Calculated properties

- orthorhombic AgPbAlAs2 (No. 47): PET-OMat-S (machine-learned potential) conventional cell volume (Z = 1) 139.8 Å³
- rhombohedral Cd6S5Te (No. 146): r2SCAN conventional cell volume (hexagonal axes) 968.4 Å³, number of formula units Z 3, volume per atom 26.90 Å³
- orthorhombic VAg2 (No. 71): BEEF-vdW (remark: not the ground state; doubtful) conventional cell volume (6 atoms) 99.31 Å³
- La4Sn3 (R-3): PBEsol conventional cell volume (hexagonal axes) 1337 Å³, number of formula units Z 6
- monoclinic HgTi2N2Cl4 (No. 7): r2SCAN+rVV10 conventional cell volume (36 atoms) 725.0 Å³
- monoclinic ordered Ge0.125Si0.875 (No. 12): PBEsol conventional cell volume (16 atoms) 347.4 Å³
- monoclinic KCl2 (No. 12): HSE06 conventional cell volume (Z = 4) 405.4 Å³
- orthorhombic MgSb2 (No. 64): SevenNet-l3i5 (machine-learned potential) conventional cell volume 1037 Å³, number of formula units Z 12, volume per atom 28.81 Å³
- rhombohedral BaIr (No. 166): r2SCAN conventional cell volume (hexagonal axes) 439.9 Å³, number of atoms in the cell 12
- RbNiUS4 (P21/m): r2SCAN conventional cell volume 335.0 Å³, number of atoms in the cell 14, volume per atom 23.93 Å³
- cubic SrAlTcO6 (No. 216): r2SCAN conventional cell volume 425.2 Å³, number of formula units Z 4
- Y2Mn2O7 (Fd-3m): PET-OMat-S+D3(BJ) (machine-learned potential) conventional cell volume 990.5 Å³, number of atoms in the cell 88
- monoclinic C7H5I2O2Re (No. 12): r2SCAN+rVV10 conventional cell volume 1034 Å³, number of formula units Z 4
- BiCr7O12 (C2/m): PBE+U conventional cell volume (Z = 2) 424.4 Å³, volume per atom 10.61 Å³
- skutterudite LaOs4Sb12: r2SCAN+SOC conventional cell volume 823.5 Å³, number of formula units Z 2, volume per atom 24.22 Å³
- tetragonal Sc5SiSe4 (No. 87): r2SCAN conventional cell volume 409.6 Å³, number of formula units Z 2
- monoclinic Ni2IrO5 (No. 7): r2SCAN+U conventional cell volume (Z = 4) 322.6 Å³
- Mg2Ge2PBi3 (C2): PBEsol conventional cell volume 485.3 Å³, number of formula units Z 2
- orthorhombic LiMgCoB6 (No. 51): PBEsol conventional cell volume 148.1 Å³, number of formula units Z 2, volume per atom 8.230 Å³
- orthorhombic Bi4S4Br2ICl (No. 42): LDA conventional cell volume 1429 Å³, number of formula units Z 4
- chalcopyrite MgSnP2: HSE06 conventional cell volume 398.9 Å³, number of atoms in the cell 16
- rhombohedral ordered Cd0.5Zn0.5Se (No. 160): PBEsol conventional cell volume (hexagonal axes, 24 atoms) 603.7 Å³, volume per atom 25.15 Å³
- monoclinic K2Al2Te3S (No. 5): r2SCAN+rVV10 conventional cell volume 522.2 Å³, number of formula units Z 2
- cubic LaFeF6 (No. 225): PBEsol conventional cell volume (Z = 4) 614.6 Å³
- monoclinic Mn3FeCo10 (No. 6): MEAM (force field) conventional cell volume 158.9 Å³, number of formula units Z 1
- TaWC2 (Imm2): SevenNet-0 (machine-learned potential) conventional cell volume (8 atoms) 88.76 Å³
- K5Cu3Hf4O12 (P-62m): HSEsol conventional cell volume (Z = 1) 346.3 Å³
- A-type La2O3: r2SCAN+SOC conventional cell volume 82.15 Å³, number of atoms in the cell 5
- tetragonal Ni15InAl4 (No. 123): r2SCAN conventional cell volume 226.0 Å³, number of formula units Z 1
- SnGe3 (P-4m2): WC conventional cell volume 102.9 Å³, number of atoms in the cell 4
- orthorhombic LiMoSiO4 (No. 62): r2SCAN+U conventional cell volume 299.9 Å³, number of formula units Z 4
- rhombohedral Cu7Al (No. 166): EAM (force field) conventional cell volume (hexagonal axes) 297.6 Å³, number of formula units Z 3